crystal & symmetry & functional & result \\
\hline
Rb$_{2}$NaCdCl$_{5}$ & Cmc2$_{1}$ & r²SCAN+rVV10 & conduction-band effective mass along a 0.43 mₑ; effective electron mass in the b direction 0.55 mₑ; conduction-band effective mass along c 0.62 mₑ \\
C$_{20}$H$_{20}$N$_{4}$O$_{18}$Tb$_{2}$ & P$\bar{1}$ & r²SCAN+rVV10 & electron effective mass m$_{e}$* (7° off the b-axis) 49 mₑ \\
Na$_{2}$SnSe$_{3}$ & P2$_{1}$/c & r²SCAN+rVV10 & effective electron mass in the b direction 0.33 mₑ; conduction-band effective mass 14° off the bc-plane normal 0.34 mₑ; m$_{e}$* at 14° from c 0.40 mₑ \\
VO$_{3}$H & P2$_{1}$/m & r²SCAN+rVV10 & effective electron mass in the b direction 1.8 mₑ; conduction-band effective mass along a 2.7 mₑ \\
C$_{11}$H$_{17}$CdCl$_{2}$N$_{3}$ & P$\bar{1}$ & r²SCAN+rVV10 & conduction-band effective mass along a 5.5 mₑ \\
Rb3NdAc2Te6 & C2/m & r²SCAN+rVV10 & effective electron mass in the b direction 0.45 mₑ; effective electron mass at 5° to the a direction 0.47 mₑ; electron m* at 5° relative to the a–b plane normal 0.68 mₑ \\
RbLiS & P4/nmm & r²SCAN & m$_{e}$* (∥ ab) 0.40 mₑ; conduction-band effective mass along c 0.31 mₑ \\
K$_{2}$Mn$_{3}$(HPO$_{3}$)$_{4}$ & R$\bar{3}$m & r²SCAN+U & m$_{e}$* (∥ ab) 6.1 mₑ \\
BSe & Fmm2 & r²SCAN+rVV10 & conduction-band effective mass along a 0.27 mₑ; conduction-band effective mass along c 0.37 mₑ; effective electron mass in the b direction 0.67 mₑ \\
C$_{6}$H$_{7}$NO$_{3}$S & Pca2$_{1}$ & r²SCAN+rVV10 & conduction-band effective mass along a 2.8 mₑ; effective electron mass in the b direction 4.0 mₑ; conduction-band effective mass along c 26 mₑ \\
β-TeO$_{2}$ & - & r²SCAN+rVV10 & effective electron mass in the b direction 0.71 mₑ; conduction-band effective mass along a 0.85 mₑ; conduction-band effective mass along c 1.2 mₑ \\
Fr$_{4}$OsO$_{4}$ & I4/m & r²SCAN+rVV10 & m$_{e}$* (∥ ab) 7.0 mₑ; conduction-band effective mass along c 46 mₑ \\
alpha-Mg$_{2}$SiO$_{4}$ & - & r²SCAN & effective electron mass in the b direction 0.42 mₑ; conduction-band effective mass along c 0.43 mₑ; conduction-band effective mass along a 0.45 mₑ \\
YScGe2O7 & C2 & r²SCAN & m$_{e}$* at 20° from c 0.43 mₑ; conduction-band effective mass 20° off the bc-plane normal 0.54 mₑ; effective electron mass in the b direction 0.55 mₑ \\
Tl3Ac2NpS6 & C2/m & r²SCAN+rVV10 & effective electron mass at 6° to the a direction 0.77 mₑ; effective electron mass in the b direction 0.90 mₑ; electron m* at 6° relative to the a–b plane normal 2.2 mₑ \\
PdSe$_{2}$ & P2$_{1}$/c & r²SCAN+rVV10 & m$_{e}$* at 23° from c 0.35 mₑ; effective electron mass in the b direction 0.35 mₑ; conduction-band effective mass 23° off the bc-plane normal 0.85 mₑ \\
ScAmO$_{3}$ & Pnma & r²SCAN & effective electron mass in the b direction 3.3 mₑ; conduction-band effective mass along a 14 mₑ; conduction-band effective mass along c 22 mₑ \\
Sr$_{3}$Y(BO$_{3}$)$_{3}$ & R$\bar{3}$ & r²SCAN & m$_{e}$* (∥ ab) 0.55 mₑ; conduction-band effective mass along c 0.67 mₑ \\
Cs$_{2}$NaRh$_{3}$F$_{12}$ & R$\bar{3}$m & r²SCAN & m$_{e}$* (∥ ab) 3.2 mₑ \\
NaGe(CO$_{3}$)(PO$_{4}$) & P2$_{1}$/m & r²SCAN & effective electron mass in the b direction 0.55 mₑ; m$_{e}$* at 5° from c 0.73 mₑ; conduction-band effective mass 5° off the bc-plane normal 0.95 mₑ \\
Sr4CoTaO8 & Cmmm & r²SCAN+U & conduction-band effective mass along a 0.48 mₑ; conduction-band effective mass along c 0.48 mₑ \\
SrCuAtO$_{6}$ & P312 & r²SCAN & m$_{e}$* (∥ ab) 7.3 mₑ; conduction-band effective mass along c 13 mₑ \\
CaLaFeTaO$_{6}$ & Pc & r²SCAN+U & conduction-band effective mass 20° off the bc-plane normal 4.3 mₑ; effective electron mass in the b direction 6.4 mₑ; effective mass of electrons in the [10$\bar{1}$] direction 27 mₑ \\
MgNiO2 & P4/mmm & r²SCAN+U & m$_{e}$* (∥ ab) 1.2 mₑ; conduction-band effective mass along c 1.4 mₑ \\